DFT results

Ti2AgAu [P4mm]; r²SCAN; interband ε2 (3 eV): 17; interband ε2 (5 eV): 13
monoclinic W$_{2}$P$_{3}$ [C2/m]; r²SCAN; interband ε2 (0.5 eV): 36; interband ε2 (0.75 eV): 33; interband ε2 (1 eV): 20; interband ε2 (1.25 eV): 17; interband ε2 (1.5 eV): 21; interband ε2 (2 eV): 16
orthorhombic Ni$_{8}$ZnGe$_{2}$ [Immm]; r²SCAN; interband ε2 (3 eV): 8.9; interband ε2 (5 eV): 7.0
Zr3AuS [Cmcm]; r²SCAN; interband ε2 (3 eV): 11; interband ε2 (5 eV): 7.6
tetragonal ZrNi$_{2}$In$_{5}$ [I4/mmm]; r²SCAN; interband ε2 (0.5 eV): 32; interband ε2 (0.75 eV): 29; interband ε2 (1 eV): 27; interband ε2 (1.25 eV): 26; interband ε2 (1.5 eV): 30; interband ε2 (2 eV): 25
monoclinic Sc$_{6}$CN$_{2}$S$_{3}$ [C2/m]; r²SCAN; interband ε2 (0.5 eV): 0.93; interband ε2 (0.75 eV): 0.25; interband ε2 (1 eV): 0.46; interband ε2 (1.25 eV): 1.0; interband ε2 (1.5 eV): 1.0; interband ε2 (2 eV): 2.4
MnRh2Zn [Fm-3m]; r²SCAN; interband ε2 (3 eV): 15; interband ε2 (5 eV): 8.1
orthorhombic YCrB$_{4}$ [Pbam]; r²SCAN; interband ε2 (3 eV): 14; interband ε2 (5 eV): 10